First-principles data

* MgIn2Ga in I-4m2: PBEsol cell volume 176.0 Å³, number of formula units Z 2
* tetragonal CdSrK2Sb2 in P-4m2: PBEsol cell volume (Z = 1) 213.8 Å³, volume per atom 35.64 Å³
* cubic SnAuZnLi in F-43m: LDA cell volume (Z = 4) 266.8 Å³, volume per atom 16.67 Å³
* K3In2Br5 in I4/mmm: PBEsol cell volume 694.7 Å³, number of atoms in the cell 20
* monoclinic ZrScSrN3 in P21/m: r2SCAN cell volume (Z = 12) 969.8 Å³
* tetragonal AlZn8 in I4/mmm: HSE03 cell volume 278.4 Å³, number of atoms in the cell 18, volume per atom 15.47 Å³
* triclinic SnNbS2Se2 in P-1: HSE06+D3(BJ) cell volume 130.5 Å³, number of formula units Z 1
* cubic ZnCuPtW in F-43m: GAM cell volume (Z = 4) 234.3 Å³
* orthorhombic SnCdZn2O4 in Imm2: SevenNet-0 (machine-learned potential) cell volume (Z = 2) 272.8 Å³
* trigonal Ga3Al3P4As2 in P3m1: PET-OMAD-S (machine-learned potential) cell volume (12 atoms) 253.2 Å³
* cubic AlIn7P8 in F-43m: r2SCAN+rVV10 cell volume 1585 Å³, number of formula units Z 4, volume per atom 24.77 Å³
* tetragonal WMgSr2O6 in P4/mcc: PET-MAD-S 1.6+D3(BJ) (machine-learned potential) cell volume (Z = 2) 247.2 Å³
* orthorhombic Sn2GeSi in Pmm2: GFN1-xTB (tight binding) cell volume 110.5 Å³, number of formula units Z 1
* tetragonal Hf2GaLiO6 in P4/mmm: SevenNet-0 (machine-learned potential) cell volume 133.1 Å³, number of atoms in the cell 10, volume per atom 13.31 Å³
* PdPtIn2 in P4/mmm: r2SCAN cell volume (Z = 1) 70.28 Å³, volume per atom 17.57 Å³
* triclinic Sn6CrGe6Te13 in P1: PBEsol cell volume 724.1 Å³, number of formula units Z 1